Simulation summary

Task: estimate the r2SCAN result for β-GaN.
Answer: volume of the conventional unit cell 91.00 Å³ and number of atoms in the cell 8

Task: estimate the r2SCAN result for Na2BeF4 (P21/c).
Answer: volume of the conventional unit cell 338.2 Å³, number of atoms in the cell 28 and volume per atom 12.08 Å³

Q: What does PBE+U give for Li2MoO3(TeO3) (P21/c)?
A: The volume of the conventional unit cell is 509.2 Å³ and the number of formula units Z is 4.

Q: What does r2SCAN give for Ni3Pb (Pm-3m)?
A: The volume of the conventional unit cell is 53.31 Å³, the number of formula units Z is 1 and the volume per atom is 13.33 Å³.

Q: What does PET-OMat-S (machine-learned potential) give for HfZr2CN2 (Fmm2)?
A: The volume of the conventional unit cell is 295.0 Å³ and the number of atoms in the cell is 24.

Q: What does r2SCAN+rVV10 give for CaCo2Si2 (I4/mmm)?
A: The volume of the conventional unit cell (10 atoms) is 146.5 Å³.

Q: What does r2SCAN+D3(BJ) give for SnSe2 (P63/mmc)?
A: The volume of the conventional unit cell (Z = 2) is 149.4 Å³ and the volume per atom is 24.89 Å³.

Q: What does r2SCAN give for Be6NbO7(BO3) (P2)?
A: The volume of the conventional unit cell (Z = 2) is 320.8 Å³ and the volume per atom is 8.910 Å³.

Task: estimate the PBE result for ZrCoP (P-62m).
Answer: volume of the conventional unit cell 126.5 Å³ and number of formula units Z 3

Q: What does optB88-vdW give for zinc-blende SiGe (F-43m)?
A: The volume of the conventional unit cell is 177.4 Å³, the number of formula units Z is 4 and the volume per atom is 22.17 Å³.

Q: What does PET-OMat-S (machine-learned potential) give for face-centered cubic Au?
A: The volume of the conventional unit cell is 71.77 Å³ and the number of atoms in the cell is 4.

Task: estimate the r2SCAN+rVV10 result for C12H10Cl2N2 (P21/c).
Answer: volume of the conventional unit cell (52 atoms) 532.5 Å³ and volume per atom 10.24 Å³

Q: What does PET-OMat-S (machine-learned potential) give for NbVAg8 (Cmmm)?
A: The volume of the conventional unit cell (Z = 2) is 347.7 Å³ and the volume per atom is 17.39 Å³.

Task: estimate the r2SCAN result for HfNbMn (Imma).
Answer: volume of the conventional unit cell 213.5 Å³, number of atoms in the cell 12 and volume per atom 17.79 Å³

Task: estimate the GFN1-xTB (tight binding) result for AgCu2I3 (I-4m2).
Answer: volume of the conventional unit cell (12 atoms) 379.7 Å³ and volume per atom 31.64 Å³

Q: What does r2SCAN give for La6Ge2VS14 (P3)?
A: The volume of the conventional unit cell is 544.4 Å³, the number of atoms in the cell is 23 and the volume per atom is 23.67 Å³.

Q: What does r2SCAN give for SnSi5 (I-4m2)?
A: The volume of the conventional unit cell is 3331 Å³, the number of atoms in the cell is 156 and the volume per atom is 21.35 Å³.

Q: What does HSE06+D3 give for BaAg2Se2 (Pnma)?
A: The volume of the conventional unit cell is 490.4 Å³ and the number of atoms in the cell is 20.

Task: estimate the PBE+U result for Ba3B2Mn3O12 (P-62m).
Answer: volume of the conventional unit cell (20 atoms) 252.2 Å³ and volume per atom 12.61 Å³

Q: What does r2SCAN+D3(BJ)-ATM give for Sr2MgZn (Fm-3m)?
A: The volume of the conventional unit cell (16 atoms) is 517.8 Å³.

Q: What does r2SCAN give for ZrCu5 (F-43m)?
A: The volume of the conventional unit cell (24 atoms) is 317.8 Å³.

Task: estimate the PET-MAD-S 1.6 (machine-learned potential) result for Ta2O5 (I4/mmm).
Answer: volume of the conventional unit cell 261.9 Å³ and number of formula units Z 2

Q: What does MEAM (force field) give for MnFeNi (Imm2)?
A: The volume of the conventional unit cell (Z = 2) is 70.65 Å³.

Q: What does r2SCAN+rVV10 give for LaY2Bi2 (P4/mbm)?
A: The volume of the conventional unit cell is 308.9 Å³ and the number of formula units Z is 2.

Q: What does PET-MAD-S 1.6 (machine-learned potential) give for HgF2 (Pnma)?
A: The volume of the conventional unit cell (12 atoms) is 156.2 Å³.

Q: What does r2SCAN give for Ti4C2SbS (P-6m2)?
A: The volume of the conventional unit cell (8 atoms) is 109.5 Å³ and the volume per atom is 13.69 Å³.

Task: estimate the PBEsol result for AgHgInSe3 (Cm).
Answer: volume of the conventional unit cell (12 atoms) 334.1 Å³

Task: estimate the PET-OMat-S (machine-learned potential) result for VRuCoCd (P4mm).
Answer: volume of the conventional unit cell (Z = 1) 57.74 Å³ and volume per atom 14.43 Å³

Q: What does HISS give for ZnPtF6 (P-31c)?
A: The volume of the conventional unit cell is 200.8 Å³ and the number of atoms in the cell is 16.

Task: estimate the PBE result for MgY4ScIr2 (R-3m).
Answer: volume of the conventional unit cell (hexagonal axes) 546.6 Å³ and number of formula units Z 3

Task: estimate the PET-OMat-S (machine-learned potential) result for Y2Sc5AlN8 (C222).
Answer: volume of the conventional unit cell 386.7 Å³ and number of formula units Z 2

Task: estimate the PBEsol result for LuS2 (P21/c).
Answer: volume of the conventional unit cell (Z = 4) 219.7 Å³